First-principles data

Compound & Space group & Method & Remark & Result \\
\hline
Ni$_{4}$CrY & F$\bar{4}$3m & r2SCAN meta-GGA & - & cell volume V 328.9 Å³; number of formula units Z 4 \\
tetragonal barium dioxide & I4/mmm & HSE06 hybrid DFT & doubtful: two programs disagree under PBEsol & cell volume V 99.23 Å³; number of formula units Z 2 \\
Ti6PdSe2 & P-62m & HSE06 hybrid DFT & - & cell volume V (Z = 1) 144.1 Å³; volume per atom 16.01 Å³ \\
FeB-type YNi & Pnma & r2SCAN meta-GGA & - & cell volume V (8 atoms) 160.6 Å³; volume per atom 20.08 Å³ \\
Al2PAs & P-4m2 & DFT (PBE) & - & cell volume V 88.60 Å³; number of atoms in the cell 4 \\
Cu$_{2}$RaO$_{2}$ & I4$_{1}$/amd & r2SCAN meta-GGA & - & cell volume V (20 atoms) 349.4 Å³ \\
BiHg$_{2}$Ba$_{2}$K$_{2}$Sb & P$\bar{4}$m2 & r2SCAN meta-GGA & - & cell volume V (Z = 1) 292.4 Å³; volume per atom 36.55 Å³ \\
Mo$_{2}$TiSi$_{3}$C$_{6}$ & P3m1 & r2SCAN meta-GGA & - & cell volume V 139.9 Å³; number of formula units Z 1 \\
ZnBeGe$_{2}$As$_{4}$ & I$\bar{4}$2m & r2SCAN0+SOC & - & cell volume V 332.1 Å³; number of atoms in the cell 16 \\
CoMn & R-3m & PET-OMat-S (machine-learned potential) & - & cell volume V (hexagonal axes, 12 atoms) 129.4 Å³; volume per atom 10.79 Å³ \\
Al$_{2}$GaB$_{3}$As$_{6}$ & Cm & PET-OMat-S (machine-learned potential) & - & cell volume V 442.8 Å³; number of formula units Z 2 \\
Y2SiSe & R-3m & HSEsol+SOC & - & cell volume V (hexagonal axes) 288.4 Å³; number of formula units Z 3 \\
Ta2MoH2 & Imm2 & r2SCAN meta-GGA & - & cell volume V 113.1 Å³; number of atoms in the cell 10 \\
VLi$_{2}$SbO$_{6}$ & P4/m & DFT (PBE) & - & cell volume V 106.1 Å³; number of atoms in the cell 10 \\
Pt$_{4}$CoFe$_{5}$ & Pmmm & EAM (force field) & - & cell volume V 125.1 Å³; number of formula units Z 1; volume per atom 12.51 Å³ \\
Cr$_{6}$Sr$_{4}$SO$_{16}$ & C2 & PBE+U & - & cell volume V (54 atoms) 943.9 Å³; volume per atom 17.48 Å³ \\